Computed values

When a Fe_C center in diamond (carbon) is calculated with the study of a defect (r2SCAN, against HSE06's band edges), the ΔHf of the defect at EF = E_VBM + Eg/2 in its most favorable growth limit is 6.42 eV.